Calculated properties

Calculations on TaV7N8 [Fmm2] with DFT (PBEsol) yield a volume of the unit cell of 555.8 Å³, a number of formula units Z of 4 and a volume per atom of 8.685 Å³.
Calculations on Al2Ga2TiO8 [C2/m] with r²SCAN+rVV10 yield a unit cell volume (26 atoms) of 277.6 Å³ and a volume per atom of 10.68 Å³.
With r2SCAN meta-GGA, we obtain for LiMg2Sn [F-43m] a unit cell volume (Z = 4) of 336.3 Å³.
With SevenNet-l3i5+D3(BJ) (machine-learned potential), we obtain for Rb5RhTeO2 [P4/mmm] a volume of the conventional unit cell of 298.4 Å³ and a number of atoms in the cell of 9.
Calculations on TiGeAs [P4/nmm] with r2SCAN meta-GGA yield a volume of the conventional unit cell (Z = 2) of 99.57 Å³ and a volume per atom of 16.59 Å³.
Calculations on Sc6SnGeS4 [C2/m] with r2SCAN meta-GGA yield a volume of the unit cell of 466.9 Å³, a number of formula units Z of 2 and a volume per atom of 19.45 Å³.
With r²SCAN+rVV10, we obtain for kurnakovite (MgB3O3(OH)5·5H2O) a volume of the unit cell of 480.0 Å³ and a number of atoms in the cell of 64.
Calculations on cubic Rb2TeI6 with r2SCAN meta-GGA yield a cell volume of 1630 Å³ and a number of atoms in the cell of 36.
With PET-MAD-S 1.6 (machine-learned potential), we obtain for theta-Al2O3 [C2/m] a unit cell volume of 187.3 Å³ and a number of atoms in the cell of 20.
With r2SCAN meta-GGA, we obtain for GeMoO5 [Ima2] a volume of the conventional unit cell of 387.5 Å³ and a number of formula units Z of 4.
Calculations on TiAg [Pmma] with HSE06 hybrid DFT yield a unit cell volume of 69.44 Å³, a number of formula units Z of 2 and a volume per atom of 17.36 Å³.
With r2SCAN meta-GGA, we obtain for LaTi3NbN5 [Pmm2] a unit-cell volume (20 atoms) of 227.6 Å³.
With optB88-vdW, we obtain for GaSc3O6 [R3] a unit cell volume (hexagonal axes) of 341.0 Å³ and a number of atoms in the cell of 30.
Calculations on HfOs2B [Pnma] with r2SCAN meta-GGA yield a unit-cell volume of 213.1 Å³ and a number of formula units Z of 4.
With WC, we obtain for Cu3Pt [I4/mmm] a unit cell volume of 99.33 Å³ and a number of atoms in the cell of 8.
Calculations on Co3AlSnS2 [R-3m] with DFT (PBEsol) yield a cell volume V (hexagonal axes, Z = 3) of 296.6 Å³.